* Ni$_{2}$B (dinickel boride) in I4/mcm, P = 8 GPa: HSE06 hybrid DFT lowest optical phonon at the zone centre (negative if imaginary) 153.7 cm⁻¹
* AgCd$_{2}$InS$_{4}$ in I-42m, -4.5% (001) biaxial strain, out-of-plane dimension fixed: HSE06 hybrid DFT lowest optical phonon at the zone centre (negative if imaginary) 28.46 cm⁻¹
* NiAs-type niobium(II) sulfide, +3% (10-10) biaxial strain, out-of-plane dimension fixed: MACE-MPA-0 (machine-learned potential) lowest optical phonon at the zone centre (negative if imaginary) 77.87 cm⁻¹
* Ga$_{2}$N$_{2}$NbTi$_{3}$ in P3m1: MACE-MPA-0 (machine-learned potential) lowest optical phonon at the zone centre (negative if imaginary) 85.31 cm⁻¹
* CoCu$_{2}$NPd in P4/mmm, -4.5% (001) biaxial strain, out-of-plane dimension fixed: PET-OMat-S (machine-learned potential) lowest optical phonon at the zone centre (negative if imaginary) 146.2 cm⁻¹
* 3R-tungsten disulphide, -2.4% uniaxial strain parallel to [1-100]: r2SCAN+D3(BJ) lowest optical phonon at the zone centre (negative if imaginary) 300.3 cm⁻¹
* AlPd$_{2}$ in Cmc2$_{1}$: r2SCAN meta-GGA lowest optical phonon at the zone centre (negative if imaginary) 23.60 cm⁻¹
* Au$_{2}$MgMo in P4/mmm: DFT (PBEsol) lowest optical phonon at the zone centre (negative if imaginary) 76.70 cm⁻¹
* Zr4NiCu in Cmmm: EAM (force field) lowest optical phonon at the zone centre (negative if imaginary) 77.58 cm⁻¹
* KLiSe in P-6m2: DFT (PBEsol) lowest optical phonon at the zone centre (negative if imaginary) 105.9 cm⁻¹, mean electronic relative permittivity 3.976, mean lattice thermal conductivity at 300 K 2.378 W/(m K), lattice thermal conductivity across the c axis at 300 K 2.808 W/(m K), lattice thermal conductivity along the c axis at 300 K 1.518 W/(m K), mean lattice thermal conductivity at 300 K with a single isotope of each element 2.467 W/(m K)
* Li4BaSb2 in R-3m: DFT (PBEsol) lowest optical phonon at the zone centre (negative if imaginary) 61.47 cm⁻¹
* Ag$_{2}$Al$_{2}$Ga in P-3m1: HSE06 hybrid DFT lowest optical phonon at the zone centre (negative if imaginary) 58.05 cm⁻¹
* CdCu$_{4}$Sc in F-43m, keeping the ScCu$_{4}$In lattice: r2SCAN meta-GGA lowest optical phonon at the zone centre (negative if imaginary) 114.1 cm⁻¹
* RbSeTl in F-43m: DFT (PBEsol) lowest optical phonon at the zone centre (negative if imaginary) 63.04 cm⁻¹, mean electronic relative permittivity 5.931, long-wavelength refractive index (mean over directions) 2.435, birefringence (extraordinary less ordinary index) 0.000
* Ca3CdO4 in Pmmm, -1.5% biaxial strain in the (001) plane: DFT (PBEsol) lowest optical phonon at the zone centre (negative if imaginary) 106.0 cm⁻¹, mean electronic relative permittivity 4.355, long-wavelength refractive index (mean over directions) 2.087
* SnTe$_{3}$ in P4/mmm: vdW-DF3-opt1 (remark: doubtful) lowest optical phonon at the zone centre (negative if imaginary) 40.79 cm⁻¹
* K2AgOBr in P4/mmm, at the lattice parameters of K2NaOBr: MACE-MPA-0 (machine-learned potential) lowest optical phonon at the zone centre (negative if imaginary) 52.37 cm⁻¹
* Cd$_{2}$SiO$_{4}$ (cadmium orthosilicate) in I-42d: DFT (PBEsol) lowest optical phonon at the zone centre (negative if imaginary) 67.51 cm⁻¹, mean lattice thermal conductivity at 300 K 2.164 W/(m K), lattice thermal conductivity across the c axis at 300 K 2.047 W/(m K), lattice thermal conductivity along the c axis at 300 K 2.398 W/(m K), mean lattice thermal conductivity at 300 K with a single isotope of each element 2.173 W/(m K)
* KNbO$_{6}$Y$_{2}$ in C2/m, keeping the KLa$_{2}$NbO$_{6}$ lattice: MACE-MPA-0 (machine-learned potential) lowest optical phonon at the zone centre (negative if imaginary) -53.08 cm⁻¹
* B$_{2}$Ir$_{2}$LaN in I4/mmm, -0.8% uniaxial strain parallel to [001]: r2SCAN meta-GGA lowest optical phonon at the zone centre (negative if imaginary) 103.2 cm⁻¹
* Sr2SnO4 in P21/m: DFT (PBEsol) lowest optical phonon at the zone centre (negative if imaginary) -69.97 cm⁻¹, mean electronic relative permittivity 3.490, long-wavelength refractive index (mean over directions) 1.868
* Be$_{4}$HgSSe$_{4}$ in R3m: HSE12s lowest optical phonon at the zone centre (negative if imaginary) 30.28 cm⁻¹
* Ru$_{2}$WZn in Fm-3m, P = 7.5 GPa: DFT (PBEsol) lowest optical phonon at the zone centre (negative if imaginary) 149.2 cm⁻¹
* GeSi$_{3}$ in I-42d, +1.5% uniaxial strain parallel to [100]: DFT-LDA lowest optical phonon at the zone centre (negative if imaginary) 114.5 cm⁻¹
* FeNi4 in Immm: MEAM (force field) lowest optical phonon at the zone centre (negative if imaginary) 129.2 cm⁻¹
* Ag$_{3}$Hg$_{2}$ in C2/m: DFT-LDA lowest optical phonon at the zone centre (negative if imaginary) 83.37 cm⁻¹
* AlCoMn$_{2}$ in F-43m: DFT (PBEsol) (remark: doubtful) lowest optical phonon at the zone centre (negative if imaginary) 258.0 cm⁻¹
* C3S8 in P-1, at 4.5 GPa: rVV10 lowest optical phonon at the zone centre (negative if imaginary) 56.76 cm⁻¹
* Ca$_{4}$MgSe$_{5}$ in R-3m: SevenNet-l3i5 (machine-learned potential) lowest optical phonon at the zone centre (negative if imaginary) 50.69 cm⁻¹
* Al$_{2}$AsO$_{8}$P in Cmmm, keeping the Al$_{2}$PSbO$_{8}$ lattice: r2SCAN+D3(BJ) lowest optical phonon at the zone centre (negative if imaginary) 208.4 cm⁻¹, mean electronic relative permittivity 3.754, long-wavelength refractive index (mean over directions) 1.938
* CdO$_{7}$Zn$_{6}$ in R3m: DFT (PBEsol) lowest optical phonon at the zone centre (negative if imaginary) 30.20 cm⁻¹
* Co$_{3}$Pd$_{5}$ in P4/mmm: DFT (PBEsol) lowest optical phonon at the zone centre (negative if imaginary) 66.91 cm⁻¹